| crystal | symmetry | method | mass per unit volume [g/cc] | signed distance to the hull of all other phases (positive above) [meV/atom] | cohesive energy of the solid [eV per atom] | Fermi-level density of states [per eV per atom] |
|---|---|---|---|---|---|---|
| Ag2PdRhZn4 | P4/mmm, #123 | r2SCAN | 9.75 | 45 | 2.94 | 0.24 |
| Li2RhSi | F-43m, #216 | r2SCAN | 4.94 | 75 | 3.87 | 0.37 |